DFT (LDA) gives α-tungsten disilicide a unit cell volume (6 atoms) of 79.02 Å³ and a volume per atom of 13.17 Å³. DFT (PBEsol) predicts that FrLuSe₂ (R3̄m) has a unit cell volume (hexagonal axes, 12 atoms) of 369.2 Å³. SevenNet-l3i5 (machine-learned potential) gives RbMgTlF₄ (I4mm) a unit cell volume of 241.3 Å³, a number of formula units Z of 2 and a volume per atom of 17.24 Å³. PET-OMat-S (machine-learned potential) predicts that InGa₂N₃ (I4̄m2) has a unit cell volume (Z = 2) of 157.2 Å³. DFT (r2SCAN) gives Pd₃Pt₃Au₂ (C2/m) a unit cell volume (Z = 2) of 250.7 Å³. Tersoff (force field) predicts that orthorhombic tridymite (silica) (C222₁) has a unit cell volume (Z = 8) of 376.9 Å³ and a volume per atom of 15.70 Å³. DFT (PBE) gives strontium hexafluorosilicate (R3̄) a unit cell volume (hexagonal axes, 24 atoms) of 406.3 Å³ and a volume per atom of 16.93 Å³. r2SCAN+rVV10 predicts that K₂ScCrSe₄ (P2/m) has a unit cell volume (8 atoms) of 195.6 Å³. SevenNet-0 (machine-learned potential) gives LiSrP (P6̄m2) a unit cell volume (Z = 1) of 67.93 Å³. PET-OMAD-S (machine-learned potential) predicts that NbZrN₂ (P6̄m2) has a unit cell volume (Z = 1) of 44.17 Å³. B3LYP gives HgInPS (R3m) a unit cell volume (hexagonal axes, 12 atoms) of 325.5 Å³. DFT (r2SCAN) predicts that B3O4F (Cmc21) has a unit cell volume (32 atoms) of 401.9 Å³ and a volume per atom of 12.56 Å³. MACE-MPA-0 (machine-learned potential) predicts that cerium arsenate (I4₁/a) has a unit cell volume of 318.5 Å³, a number of atoms in the cell of 24 and a volume per atom of 13.27 Å³. DFT (r2SCAN) gives reidite (zirconium silicate) (I4₁/a) a unit cell volume of 236.6 Å³ and a number of atoms in the cell of 24. DFT (PBEsol) gives MgNi₃Si₂ (P6₃/mmc) a unit cell volume of 145.8 Å³, a number of atoms in the cell of 12 and a volume per atom of 12.15 Å³. DFT (PBEsol) gives Ba3Ag2Ge2Te (R-3m) a unit cell volume (hexagonal axes, Z = 3) of 740.2 Å³. rVV10 gives Mn₂GeI₆ (P3̄1m) (remark: not the ground state) a unit cell volume of 311.2 Å³ and a number of atoms in the cell of 9. r2SCAN+rVV10 predicts that niobium tetrafluoride (C2/m) has a unit cell volume (20 atoms) of 220.8 Å³ and a volume per atom of 11.04 Å³. hybrid DFT (HSE06) gives LiSc₂Ti₂N₅ (P4₁) a unit cell volume (40 atoms) of 406.8 Å³. hybrid DFT (HSE06) gives HgZnTe₂ (Pna2₁) a unit cell volume of 511.7 Å³ and a number of atoms in the cell of 16. r2SCAN+D4 predicts that vanadium antimonate (P1̄) has a unit cell volume (12 atoms) of 174.5 Å³. DFT (r2SCAN) gives ThAuAl2 (Cmcm) a unit cell volume (16 atoms) of 333.0 Å³ and a volume per atom of 20.81 Å³. DFT (r2SCAN) predicts that HfPt₃ (P6₃/mmc) has a unit cell volume (8 atoms) of 128.8 Å³ and a volume per atom of 16.10 Å³. r2SCAN+rVV10 gives Rb₂CuRhI₆ (Fm3̄m) a unit cell volume of 1352 Å³ and a number of atoms in the cell of 40. DFT (PBE) predicts that LiSrN₃ (C2/m) has a unit cell volume (20 atoms) of 268.4 Å³ and a volume per atom of 13.42 Å³. DFT (PBEsol) predicts that rhombohedral antimony (R3̄m) has a unit cell volume (hexagonal axes) of 177.7 Å³, a number of atoms in the cell of 6 and a volume per atom of 29.62 Å³. DFT (PBE) gives Ir₂PbB₂ (Fddd) a unit cell volume (Z = 8) of 615.2 Å³. DFT (PBEsol) gives TaZrC₂ (P4/nmm) a unit cell volume (8 atoms) of 94.26 Å³. DFT (r2SCAN) predicts that Y₂TiCo₁₆ (R3m) has a unit cell volume (hexagonal axes) of 731.3 Å³ and a number of atoms in the cell of 57. DFT (r2SCAN) gives TiCoRhCu (F-43m) a unit cell volume of 206.3 Å³ and a number of atoms in the cell of 16. PET-MAD-S 1.6 (machine-learned potential) predicts that Ir₈Te₅S₇ (P1) has a unit cell volume of 378.5 Å³ and a number of formula units Z of 1. DFT (r2SCAN) gives NaU2Hf4P7 (C2/m) a unit cell volume (Z = 6) of 1658 Å³ and a volume per atom of 19.74 Å³.